1. NiZnGa (space group Pmmm, No. 47): SevenNet-0 (machine-learned potential) unit cell volume (3 atoms) 45.57 Å³
2. NaLaRuH6 (space group F-43m): r²SCAN unit cell volume (36 atoms) 387.7 Å³
3. InGaNAs (space group Pmm2, No. 25): r²SCAN unit cell volume 223.8 Å³, number of formula units Z 3, volume per atom 18.65 Å³
4. ordered Sc0.5Ga0.5N (space group P3m1, No. 156): GGA-PBE unit cell volume (4 atoms) 52.95 Å³, volume per atom 13.24 Å³
5. La8Ni3CoO16 (space group C2/m, No. 12): r2SCAN+U unit cell volume 769.4 Å³, number of atoms in the cell 56
6. Ca3Mg (space group Pm-3m, No. 221): HISS unit cell volume (Z = 1) 153.1 Å³
7. RhTeBr (space group R3m, No. 160): rVV10 unit cell volume (hexagonal axes) 234.5 Å³, number of formula units Z 3, volume per atom 26.06 Å³
8. AgAl (space group P-3m1): GGA-PBEsol unit cell volume (4 atoms) 65.30 Å³
9. PdAu2Ga (space group Fmmm, No. 69): HISS unit cell volume (Z = 8) 518.4 Å³, volume per atom 16.20 Å³
10. TaVO5 (space group C2/m, No. 12): PET-MAD-S 1.6 (machine-learned potential) unit cell volume 473.4 Å³, number of formula units Z 4
11. Mg3Hg3Se5S (space group Cm, No. 8): AM05 unit cell volume 661.0 Å³, number of atoms in the cell 24
12. Ca2MnVO4 (space group P2/m, No. 10): r2SCAN+U unit cell volume (8 atoms) 95.44 Å³, volume per atom 11.93 Å³
13. CaMnTeSO8 (space group P3m1, No. 156): GGA-PBEsol unit cell volume (12 atoms) 171.9 Å³, volume per atom 14.33 Å³
14. Ca2V2O7 (space group C2/m, No. 12): GGA-PBEsol unit cell volume 320.1 Å³, number of formula units Z 2
15. Cu2GePBi (space group P4mm, No. 99): GGA-PBE unit cell volume (Z = 1) 103.7 Å³, volume per atom 20.74 Å³
16. InGaAl2P4 (space group Pm): PET-MAD-S 1.6 (machine-learned potential) unit cell volume 173.6 Å³, number of formula units Z 1
17. WPt3 (space group I4/mmm): PET-OMat-S (machine-learned potential) unit cell volume 123.9 Å³, number of atoms in the cell 8
18. CaYCrO4 (space group Aem2, No. 39): r2SCAN+U unit cell volume (Z = 4) 336.3 Å³, volume per atom 12.01 Å³
19. HfGeTi2O8 (space group P2): GGA-PBEsol unit cell volume (12 atoms) 141.4 Å³
20. Ti2Cr3Si (space group P63/mmc): r²SCAN unit cell volume 158.5 Å³, number of formula units Z 2
21. Tl3In3VBr8 (space group R-3m, No. 166): r2SCAN+U+rVV10 unit cell volume (hexagonal axes) 1646 Å³, number of formula units Z 3
22. Si2ON2 (space group Cmc21): r2SCAN+rVV10 unit cell volume (Z = 4) 235.4 Å³
23. ZrSn2S3Se3 (space group P3m1, No. 156): DFT-LDA unit cell volume (Z = 1) 206.7 Å³, volume per atom 22.97 Å³
24. Cu2AlGaO4 (space group P-3m1, No. 164): BLYP unit cell volume 90.13 Å³, number of formula units Z 1
25. 1T-VS2 (space group P-3m1): rVV10 unit cell volume 53.01 Å³, number of atoms in the cell 3
26. TiReSTe3 (space group P3m1, No. 156): rVV10 unit cell volume (Z = 1) 154.3 Å³
27. In5Te (space group Cm, No. 8): r²SCAN unit cell volume 350.2 Å³, number of formula units Z 2, volume per atom 29.18 Å³
28. TaN (space group P6_3mc, No. 186): DFT-LDA unit cell volume 50.17 Å³, number of formula units Z 2
29. Ti3Ru2NiGa2Al (space group Amm2): r²SCAN unit cell volume (Z = 2) 262.0 Å³, volume per atom 14.55 Å³
30. InGaO3 (space group Cm, No. 8): MACE-MPA-0+D3(BJ) (machine-learned potential) unit cell volume 243.5 Å³, number of atoms in the cell 20, volume per atom 12.18 Å³
31. Ca2ZrTaO6 (space group P4/mmm): AM05 unit cell volume (Z = 1) 132.3 Å³, volume per atom 13.23 Å³
32. Nb5In3 (space group Cmmm): r²SCAN unit cell volume 305.7 Å³, number of atoms in the cell 16, volume per atom 19.10 Å³